triclinic cesium mercury plutonium bromide CsHg₂PuBr₈ (#2) / r2SCAN+rVV10 / unit cell volume (Z = 1): 429.1 Å³
tetragonal ScRhIr₂ intermetallic (#123) / r2SCAN+rVV10 / unit-cell volume: 59.24 Å³ / number of atoms in the cell: 4 / volume per atom: 14.81 Å³
monoclinic YLuC₃N₆ (#8) / PET-OMAD-S (machine-learned potential) / unit-cell volume: 267.0 Å³ / number of atoms in the cell: 22
hexagonal barium titanium selenide (#186) / r2SCAN / conventional cell volume (Z = 2): 264.9 Å³ / volume per atom: 26.49 Å³
orthorhombic titanium gallium tin boride Ti₇Ga₂Sn₂B₈ (#31) / r2SCAN / conventional cell volume (38 atoms): 462.8 Å³
B2 YZn / PBEsol / unit cell volume (Z = 1): 43.28 Å³
cubic MnNi₇ intermetallic (#225) / PBEsol / volume of the conventional unit cell (Z = 4): 339.8 Å³ / volume per atom: 10.62 Å³
CdHg3S4 (P-43m) / Stillinger-Weber (force field) / unit cell volume: 200.5 Å³ / number of formula units Z: 1
MgCdSe2 (P3m1) / PBEsol / unit cell volume: 108.6 Å³ / number of formula units Z: 1
tetragonal Ti₃Ni₂Ga intermetallic (#123) / HSE06 / cell volume (Z = 1): 84.80 Å³
Sc4Pt2Al (R-3m) / r2SCAN / unit cell volume (hexagonal axes, Z = 3): 416.9 Å³
trigonal cobalt zinc oxide CoZn₄O₅ (#156) / PBE+U / cell volume V: 247.8 Å³ / number of atoms in the cell: 20
MgPb4S4Se (Imm2) / r2SCAN / unit cell volume: 511.5 Å³ / number of formula units Z: 2
tetragonal ScZrZn₂ intermetallic (#123) / BLYP / unit cell volume (4 atoms): 76.71 Å³
orthorhombic Cu₃SbSe₃ (#62) / r2SCAN+D4 / conventional cell volume (Z = 4): 570.1 Å³
Ba3GeO (Imma) / HISS+SOC / unit cell volume (Z = 4): 615.1 Å³
monoclinic calcium titanium iridium oxide Ca₇TiIr₁₆O₄₈ (#12) / r2SCAN / cell volume V (Z = 2): 1790 Å³ / volume per atom: 12.43 Å³
orthorhombic niobium vanadium oxide NbVO₅ (#31) / HSE06+D3(BJ) / unit-cell volume: 179.6 Å³ / number of atoms in the cell: 14
trigonal niobium oxynitride (#156) / r2SCAN+rVV10 / unit-cell volume: 38.97 Å³ / number of atoms in the cell: 3
tetragonal ScCu₂ intermetallic (#139) / r2SCAN / unit cell volume: 88.93 Å³ / number of formula units Z: 2 / volume per atom: 14.82 Å³
monoclinic MgGeO₂(OH)₂ (#4) / HSE06+D3 / unit cell volume (16 atoms): 123.5 Å³
monoclinic Bi₄Se₃S₅ (#8) / PET-OMAD-S+D3(BJ) (machine-learned potential) / volume of the unit cell: 551.8 Å³ / number of formula units Z: 2
trigonal silver gold telluride AgAuTe₂ (#156) / r2SCAN / unit-cell volume: 121.0 Å³ / number of formula units Z: 1
tetragonal lanthanum silver antimonide LaAgSb₂ (#129) / vdW-DF-cx / unit cell volume: 205.7 Å³ / number of formula units Z: 2